Crystal; Space group; Functional; Surface area fraction of the dominant form on the equilibrium crystal shape [%]; Wulff shape flatness; Elongation of the equilibrium crystal habit; Sphericity (Wulff construction)
Ti5N6; P-4m2; r2SCAN; 92; 23.37; 1; 0.27